Simulation summary

formula	space group	system	theory	remark	result
α-TeO2	P41212	electrons	r²SCAN + SOC	-	thermopower at 600 K for a doping level of 1e+18 cm⁻³ -738 uV/K; thermopower at 600 K for a doping level of 1e+19 cm⁻³ -539 uV/K; thermopower at 600 K for a doping level of 1e+20 cm⁻³ -342 uV/K; thermopower at 600 K for a doping level of 1e+21 cm⁻³ -153 uV/K
Sr2CaUO6	P21/c, #14	valence-band holes	HSE06 + SOC	-	thermopower at 600 K for a doping level of 1e+18 cm⁻³ 772 uV/K; thermopower at 600 K for a doping level of 1e+19 cm⁻³ 574 uV/K; thermopower at 600 K for a doping level of 1e+20 cm⁻³ 376 uV/K; thermopower at 600 K for a doping level of 1e+21 cm⁻³ 180 uV/K
In4S3	Pnnm	holes	HSE06 + SOC	-	thermopower at 600 K for a doping level of 1e+18 cm⁻³ 521 uV/K; thermopower at 600 K for a doping level of 1e+19 cm⁻³ 327 uV/K; thermopower at 600 K for a doping level of 1e+20 cm⁻³ 162 uV/K; thermopower at 600 K for a doping level of 1e+21 cm⁻³ 44 uV/K
cubic potassium cadmium trifluoride	Pm-3m, #221	valence-band holes	r²SCAN + SOC	-	thermopower at 600 K for a doping level of 1e+18 cm⁻³ 754 uV/K; thermopower at 600 K for a doping level of 1e+19 cm⁻³ 556 uV/K; thermopower at 600 K for a doping level of 1e+20 cm⁻³ 357 uV/K; thermopower at 600 K for a doping level of 1e+21 cm⁻³ 160 uV/K
Zr2FePdSb2	I-42d, #122	valence-band holes	r²SCAN + SOC	The undoped crystal's own electrons and holes change the coefficient by 10 μV/K or more up to 10¹⁸ per cm³ at 600 K and up to 10¹⁹ at 900 K, and the second set's often at heavier doping and lower temperature too. Those values, of which some even have their sign reversed, hang on the gap, and on giving electrons and holes the same relaxation time. HSE06 gives these bands a gap of 1.12 eV	thermopower at 600 K for a doping level of 1e+18 cm⁻³ 767 uV/K; thermopower at 600 K for a doping level of 1e+19 cm⁻³ 595 uV/K; thermopower at 600 K for a doping level of 1e+20 cm⁻³ 397 uV/K; thermopower at 600 K for a doping level of 1e+21 cm⁻³ 205 uV/K
lithium niobate-type magnesium titanium trioxide	-	electrons as charge carriers	HSE06 + SOC	-	thermopower at 600 K for a doping level of 1e+18 cm⁻³ -841 uV/K; thermopower at 600 K for a doping level of 1e+19 cm⁻³ -642 uV/K; thermopower at 600 K for a doping level of 1e+20 cm⁻³ -444 uV/K; thermopower at 600 K for a doping level of 1e+21 cm⁻³ -248 uV/K
Ba7In2Se6F8	C2/m, #12	valence-band holes	HSE06 + SOC	-	thermopower at 600 K for a doping level of 1e+18 cm⁻³ 627 uV/K; thermopower at 600 K for a doping level of 1e+19 cm⁻³ 430 uV/K; thermopower at 600 K for a doping level of 1e+20 cm⁻³ 236 uV/K; thermopower at 600 K for a doping level of 1e+21 cm⁻³ 94 uV/K
ordered Cd0.125Zn0.875Se	F-43m, #216	valence-band holes	r²SCAN + SOC	-	thermopower at 600 K for a doping level of 1e+18 cm⁻³ 613 uV/K; thermopower at 600 K for a doping level of 1e+19 cm⁻³ 416 uV/K; thermopower at 600 K for a doping level of 1e+20 cm⁻³ 227 uV/K; thermopower at 600 K for a doping level of 1e+21 cm⁻³ 89 uV/K
rhombohedral dysprosium oxide fluoride	-	valence-band holes	r²SCAN + SOC	-	thermopower at 600 K for a doping level of 1e+18 cm⁻³ 780 uV/K; thermopower at 600 K for a doping level of 1e+19 cm⁻³ 581 uV/K; thermopower at 600 K for a doping level of 1e+20 cm⁻³ 383 uV/K; thermopower at 600 K for a doping level of 1e+21 cm⁻³ 185 uV/K
Ca4BiAsO	I4mm, #107	valence-band holes	HSE06 + SOC	-	thermopower at 600 K for a doping level of 1e+18 cm⁻³ 478 uV/K; thermopower at 600 K for a doping level of 1e+19 cm⁻³ 285 uV/K; thermopower at 600 K for a doping level of 1e+20 cm⁻³ 125 uV/K; thermopower at 600 K for a doping level of 1e+21 cm⁻³ 57 uV/K
Nb3S5	P1, #1	electrons as charge carriers	HSE06 + SOC	-	thermopower at 600 K for a doping level of 1e+18 cm⁻³ 15 uV/K; thermopower at 600 K for a doping level of 1e+19 cm⁻³ 8 uV/K; thermopower at 600 K for a doping level of 1e+20 cm⁻³ -55 uV/K; thermopower at 600 K for a doping level of 1e+21 cm⁻³ -52 uV/K
ordered InSe0.75S0.25	P63mc, #186	valence-band holes	r²SCAN + SOC	The undoped crystal's own electrons and holes change the coefficient by 10 μV/K or more up to 10¹⁸ per cm³ at 900 K, and the second set's often at heavier doping and lower temperature too. Those values hang on the gap, and on giving electrons and holes the same relaxation time. r2SCAN usually makes a gap too narrow. HSE06 gives these bands a gap of 1.25 eV	thermopower at 600 K for a doping level of 1e+18 cm⁻³ 542 uV/K; thermopower at 600 K for a doping level of 1e+19 cm⁻³ 345 uV/K; thermopower at 600 K for a doping level of 1e+20 cm⁻³ 152 uV/K
NZP-type calcium titanium phosphate	-	electrons as charge carriers	r²SCAN + SOC	The electrons are so heavy that they may hop rather than move in bands, which the calculation assumes	thermopower at 600 K for a doping level of 1e+18 cm⁻³ -848 uV/K; thermopower at 600 K for a doping level of 1e+19 cm⁻³ -650 uV/K; thermopower at 600 K for a doping level of 1e+20 cm⁻³ -452 uV/K; thermopower at 600 K for a doping level of 1e+21 cm⁻³ -252 uV/K
CuGaTeSe	R3m, #160	electrons as charge carriers	r²SCAN + SOC	The undoped crystal's own electrons and holes change the coefficient by 10 μV/K or more up to 10²¹ per cm³ at 300 K, up to 10²¹ at 600 K and up to 10²¹ at 900 K, and the second set's often at heavier doping and lower temperature too. Those values hang on the overlap, and on giving electrons and holes the same relaxation time. r2SCAN can close a real gap. HSE06 gives these bands no gap	thermopower at 600 K for a doping level of 1e+18 cm⁻³ -59 uV/K; thermopower at 600 K for a doping level of 1e+19 cm⁻³ -60 uV/K; thermopower at 600 K for a doping level of 1e+20 cm⁻³ -64 uV/K; thermopower at 600 K for a doping level of 1e+21 cm⁻³ -67 uV/K
TiGeTe4	Cmc21, #36	electrons as charge carriers	r²SCAN + SOC	The undoped crystal's own electrons and holes change the coefficient by 10 μV/K or more up to 10¹⁸ per cm³ at 300 K, up to 10¹⁹ at 600 K and up to 10²⁰ at 900 K, and the second set's often at heavier doping and lower temperature too. Those values, of which some even have their sign reversed, hang on the gap, and on giving electrons and holes the same relaxation time. r2SCAN usually makes a gap too narrow	thermopower at 600 K for a doping level of 1e+19 cm⁻³ -192 uV/K; thermopower at 600 K for a doping level of 1e+20 cm⁻³ -226 uV/K; thermopower at 600 K for a doping level of 1e+21 cm⁻³ -71 uV/K
SrSnV2O8	C2/c, #15	electrons as charge carriers	r²SCAN + SOC	-	thermopower at 600 K for a doping level of 1e+18 cm⁻³ -772 uV/K; thermopower at 600 K for a doping level of 1e+19 cm⁻³ -573 uV/K; thermopower at 600 K for a doping level of 1e+20 cm⁻³ -375 uV/K; thermopower at 600 K for a doping level of 1e+21 cm⁻³ -176 uV/K
CsSb2F7	C2/c, #15	electrons as charge carriers	HSE06 + SOC	-	thermopower at 600 K for a doping level of 1e+18 cm⁻³ -644 uV/K; thermopower at 600 K for a doping level of 1e+19 cm⁻³ -446 uV/K; thermopower at 600 K for a doping level of 1e+20 cm⁻³ -250 uV/K; thermopower at 600 K for a doping level of 1e+21 cm⁻³ -73 uV/K
magnesium dicarbide	P42/mnm, #136	valence-band holes	r²SCAN + SOC	-	thermopower at 600 K for a doping level of 1e+18 cm⁻³ 802 uV/K; thermopower at 600 K for a doping level of 1e+19 cm⁻³ 604 uV/K; thermopower at 600 K for a doping level of 1e+20 cm⁻³ 407 uV/K; thermopower at 600 K for a doping level of 1e+21 cm⁻³ 221 uV/K
Ag2CdGeTe4	I-4, #82	valence-band holes	r²SCAN + SOC	The undoped crystal's own electrons and holes change the coefficient by 10 μV/K or more up to 10¹⁸ per cm³ at 300 K, up to 10¹⁹ at 600 K and up to 10²⁰ at 900 K, and the second set's often at heavier doping and lower temperature too. Those values, of which some even have their sign reversed, hang on the gap, and on giving electrons and holes the same relaxation time. r2SCAN usually makes a gap too narrow. HSE06 gives these bands a gap of 0.61 eV	thermopower at 600 K for a doping level of 1e+18 cm⁻³ -41 uV/K; thermopower at 600 K for a doping level of 1e+19 cm⁻³ 296 uV/K; thermopower at 600 K for a doping level of 1e+20 cm⁻³ 176 uV/K; thermopower at 600 K for a doping level of 1e+21 cm⁻³ 65 uV/K
Ag3In(AsO4)2	C2/m	electrons	HSE06 + SOC	-	thermopower at 600 K for a doping level of 1e+18 cm⁻³ -435 uV/K; thermopower at 600 K for a doping level of 1e+19 cm⁻³ -242 uV/K; thermopower at 600 K for a doping level of 1e+20 cm⁻³ -86 uV/K
post-perovskite calcium metastannate	-	electrons as charge carriers	r²SCAN + SOC	-	thermopower at 600 K for a doping level of 1e+18 cm⁻³ -451 uV/K; thermopower at 600 K for a doping level of 1e+19 cm⁻³ -257 uV/K; thermopower at 600 K for a doping level of 1e+20 cm⁻³ -96 uV/K
BiCuP2Se6	R-3, #148	electrons as charge carriers	r²SCAN + SOC	The undoped crystal's own electrons and holes change the coefficient by 10 μV/K or more up to 10¹⁸ per cm³ at 900 K, and the second set's often at heavier doping and lower temperature too. Those values hang on the gap, and on giving electrons and holes the same relaxation time. r2SCAN usually makes a gap too narrow	thermopower at 600 K for a doping level of 1e+18 cm⁻³ -576 uV/K; thermopower at 600 K for a doping level of 1e+19 cm⁻³ -382 uV/K; thermopower at 600 K for a doping level of 1e+20 cm⁻³ -213 uV/K; thermopower at 600 K for a doping level of 1e+21 cm⁻³ -64 uV/K
ordered BeSnAs0.5P1.5	C2, #5	electrons as charge carriers	r²SCAN + SOC	The undoped crystal's own electrons and holes change the coefficient by 10 μV/K or more up to 10¹⁸ per cm³ at 900 K, and the second set's often at heavier doping and lower temperature too. Those values hang on the gap, and on giving electrons and holes the same relaxation time. r2SCAN usually makes a gap too narrow. HSE06 gives these bands a gap of 1.44 eV	thermopower at 600 K for a doping level of 1e+18 cm⁻³ -553 uV/K; thermopower at 600 K for a doping level of 1e+19 cm⁻³ -356 uV/K; thermopower at 600 K for a doping level of 1e+20 cm⁻³ -176 uV/K; thermopower at 600 K for a doping level of 1e+21 cm⁻³ -78 uV/K
Mg4ZnSe5	R3m	electrons	HSE06 + SOC	-	thermopower at 600 K for a doping level of 1e+18 cm⁻³ -379 uV/K; thermopower at 600 K for a doping level of 1e+19 cm⁻³ -192 uV/K; thermopower at 600 K for a doping level of 1e+20 cm⁻³ -56 uV/K